Crystal & Symmetry & Functional & ΔE$_f$ [eV per atom] \\
\hline
intermetallic Sc$_4$Pt$_5$Zn & P4/mmm, No. 123 & DFT (r2SCAN) & -1.2 \\